DFT results

Crystal  Symmetry  Functional  Result
ScHfRh6  P4/mmm, #123  PBEsol  unit cell volume 118.1 Å³; number of formula units Z 1; volume per atom 14.76 Å³
MoPt3Zn2  P4/mmm, #123  HSE06  unit cell volume (Z = 1) 87.05 Å³
Na2SO  P31m, #157  MACE-MPA-0 (machine-learned potential)  unit cell volume (Z = 3) 215.3 Å³; volume per atom 17.94 Å³
spinel magnesium thioaluminate  -  PBEsol  unit-cell volume 1047 Å³; number of atoms in the cell 56; volume per atom 18.69 Å³
Zr4IrGa  I422  r2SCAN  cell volume V (12 atoms) 240.6 Å³; volume per atom 20.05 Å³
NaLiCoSnO4  P2/m, #10  HSE06  unit cell volume 86.83 Å³; number of formula units Z 1
CeMgAu  P-62m  r2SCAN  conventional cell volume (9 atoms) 221.2 Å³
Ta3Mn7FeAl  P3m1, #156  PBEsol  conventional cell volume (Z = 1) 148.5 Å³; volume per atom 12.37 Å³
monoclinic ZrO2  P21/c  MACE-MPA-0+D3(BJ) (machine-learned potential)  conventional cell volume (12 atoms) 145.0 Å³
Cs2BaSn4  P21/m, #11  PBE  unit-cell volume 671.3 Å³; number of atoms in the cell 14
HfZr2Pt4Ge2Si2  Immm, #71  SOGGA  unit cell volume 356.2 Å³; number of atoms in the cell 22
Co2AgAl  P4/mmm, #123  PBEsol  unit-cell volume (Z = 1) 50.15 Å³
Pb2Zn2SeTe3  P-4m2, #115  LDA  unit cell volume 256.5 Å³; number of formula units Z 1
Be5Pt  F-43m, #216  LDA  unit-cell volume (Z = 4) 205.0 Å³
Pb4SSe2Te  F222, #22  PET-OMAD-S (machine-learned potential)  unit cell volume 934.4 Å³; number of formula units Z 4
AlB2-type lutetium diboride  -  r2SCAN  conventional cell volume (Z = 1) 33.33 Å³
rocksalt gallium phosphide  -  PBE+D4  unit cell volume 132.6 Å³; number of atoms in the cell 8
8H-zinc sulphide  -  PBEsol  volume of the conventional unit cell 307.4 Å³; number of atoms in the cell 16
MgBi2N  P63/mmc  SevenNet-0 (machine-learned potential)  cell volume V (8 atoms) 171.8 Å³
ZnWO4  P2/c  r2SCAN  unit cell volume 131.5 Å³; number of atoms in the cell 12; volume per atom 10.96 Å³
Y3Au2Ag3  P-62m, #189  PBEsol  unit cell volume 175.0 Å³; number of formula units Z 1
LaSb3F12  R3m, #160  r2SCAN+D3  unit cell volume (hexagonal axes) 706.1 Å³; number of formula units Z 3
Rb2KAu3Bi2  R-3m, #166  PBEsol  conventional cell volume (hexagonal axes, 24 atoms) 773.5 Å³
Al2GeSb2  Pmn21  r2SCAN+rVV10  volume of the unit cell 2231 Å³; number of formula units Z 16; volume per atom 27.89 Å³